Formula, Space group, Theory, Result
SmMn2Si2, I4/mmm, DFT-r2SCAN, total moment (4f moments not included) 0.00 μB per formula unit
ErCrO₄, "I4₁22, no. 98", r2SCAN+U, total moment (4f moments not included) 1 μB per formula unit; magnetization excluding 4f moments 0.15 T
Ba2TmRuO6, Fm-3m, DFT-r2SCAN, total moment (4f moments not included) 0.00 μB per formula unit
TmCuB5O10, Ibam, DFT-r2SCAN, total moment (4f moments not included) 1 μB per formula unit; magnetization excluding 4f moments 0.071 T